Computed values

With r2SCAN, we obtain for AgAl3As2Se2 (P-4m2) (at 300 K) a κL,a of 3.5 W/(m·K), a lattice thermal conductivity κl in the b direction of 3.5 W/(m·K) and a κ_lat (c axis) of 0.87 W/(m·K). Calculations on NiCo2SiO4 (Cm) (at 300 K) with r²SCAN+U yield a κL,a of 6.5 W/(m·K), a lattice thermal conductivity κl in the b direction of 10 W/(m·K) and a κ_lat (c axis) of 7.0 W/(m·K). With r2SCAN, we obtain for AgZn2AlS4 (I-42m) (at 300 K) a κL,a of 4.7 W/(m·K), a lattice thermal conductivity κl in the b direction of 4.7 W/(m·K) and a κ_lat (c axis) of 3.6 W/(m·K). Calculations on beta-AlGaO3 (at T = 600 K) with r2SCAN yield a lattice thermal conductivity of 12 W/(m·K), a lattice thermal conductivity κl in the absence of isotopic disorder of 12 W/(m·K), a κL at 100 nm grain size of 8.1 W/(m·K), a lattice thermal diffusivity (D_lat) of 3.1 mm²/s, a CV of 3.77 MJ/(m³ K) and a specific-heat-weighted anharmonic phonon linewidth in percent of frequency of 2.2. Calculations on LaYO4 (Cm) (at T = 300 K) with r2SCAN yield a lattice thermal conductivity of 8.5 W/(m·K), a lattice thermal conductivity κl in the absence of isotopic disorder of 8.5 W/(m·K), a κL at 100 nm grain size of 5.5 W/(m·K), a lattice thermal diffusivity (D_lat) of 3.5 mm²/s, a CV of 2.39 MJ/(m³ K) and a specific-heat-weighted anharmonic phonon linewidth in percent of frequency of 1.9. With r²SCAN+rVV10, we obtain for BaInGeF (P4/nmm) (at 300 K) (remark: metallic, and in good metals electrons carry most of the heat; the lattice part leaves out scattering by electrons, so may be too high) a κL,a of 3.8 W/(m·K), a lattice thermal conductivity κl in the b direction of 3.8 W/(m·K) and a κ_lat (c axis) of 2.0 W/(m·K). With r2SCAN, we obtain for BaCuF5 (Immm) (at 300 K) a κL,a of 1.2 W/(m·K), a lattice thermal conductivity κl in the b direction of 1.8 W/(m·K) and a κ_lat (c axis) of 0.89 W/(m·K). As measured, Co (P63/mmc) has a thermal conductivity of 100 W/(m K) (hexagonal, 298 K). Calculations on hcp Co (at T = 300 K) with r2SCAN (remark: metallic, and in good metals electrons carry most of the heat; the lattice part leaves out scattering by electrons, so may be too high) yield a lattice thermal conductivity of 23 W/(m·K), a lattice thermal conductivity κl in the absence of isotopic disorder of 23 W/(m·K), a κL at 100 nm grain size of 19 W/(m·K), a lattice thermal diffusivity (D_lat) of 6.5 mm²/s, a CV of 3.61 MJ/(m³ K) and a specific-heat-weighted anharmonic phonon linewidth in percent of frequency of 1.2. Calculations on pyrite FeS2 (at T = 600 K) with r2SCAN yield a lattice thermal conductivity of 20 W/(m·K), a lattice thermal conductivity κl in the absence of isotopic disorder of 20 W/(m·K), a κL at 100 nm grain size of 15 W/(m·K), a lattice thermal diffusivity (D_lat) of 6.6 mm²/s, a CV of 2.99 MJ/(m³ K) and a specific-heat-weighted anharmonic phonon linewidth in percent of frequency of 0.50. With r2SCAN, we obtain for SrGe2O5 (Cmce) (at T = 300 K) a lattice thermal conductivity of 2.9 W/(m·K), a lattice thermal conductivity κl in the absence of isotopic disorder of 3.0 W/(m·K), a κL at 100 nm grain size of 2.5 W/(m·K), a lattice thermal diffusivity (D_lat) of 1.1 mm²/s, a CV of 2.68 MJ/(m³ K) and a specific-heat-weighted anharmonic phonon linewidth in percent of frequency of 2.6. Calculations on LaInO3 (P63cm) (at 300 K) with r2SCAN yield a lattice thermal conductivity of 12 W/(m·K), a lattice thermal conductivity κl in the absence of isotopic disorder of 12 W/(m·K), a κL at 100 nm grain size of 5.3 W/(m·K), a lattice thermal diffusivity (D_lat) of 5.5 mm²/s, a CV of 2.20 MJ/(m³ K) and a specific-heat-weighted anharmonic phonon linewidth in percent of frequency of 2.5. Calculations on CaAu2S4O16 (C2/m) (at T = 600 K) with r2SCAN yield a κL,a of 0.76 W/(m·K), a lattice thermal conductivity κl in the b direction of 2.4 W/(m·K) and a κ_lat (c axis) of 0.86 W/(m·K). Calculations on MgSnP2O8 (C2/m) (at T = 300 K) with r2SCAN yield a κL,a of 8.3 W/(m·K), a lattice thermal conductivity κl in the b direction of 11 W/(m·K) and a κ_lat (c axis) of 5.3 W/(m·K). Calculations on FeTaO4 (P2/c) (at 600 K) with r²SCAN+U yield a κL,a of 4.9 W/(m·K), a lattice thermal conductivity κl in the b direction of 3.3 W/(m·K) and a κ_lat (c axis) of 5.5 W/(m·K). Calculations on Cu2MgSiS4 (Pmn21) (at 600 K) with r2SCAN yield a lattice thermal conductivity of 2.3 W/(m·K), a lattice thermal conductivity κl in the absence of isotopic disorder of 2.3 W/(m·K), a κL at 100 nm grain size of 1.4 W/(m·K), a lattice thermal diffusivity (D_lat) of 1.1 mm²/s, a CV of 2.14 MJ/(m³ K) and a specific-heat-weighted anharmonic phonon linewidth in percent of frequency of 6.1. Calculations on IrNiBiO6 (P4_2nm) (at T = 600 K) with r²SCAN+U yield a lattice thermal conductivity of 5.2 W/(m·K), a lattice thermal conductivity κl in the absence of isotopic disorder of 5.2 W/(m·K), a κL at 100 nm grain size of 3.7 W/(m·K), a lattice thermal diffusivity (D_lat) of 1.6 mm²/s, a CV of 3.29 MJ/(m³ K) and a specific-heat-weighted anharmonic phonon linewidth in percent of frequency of 2.9.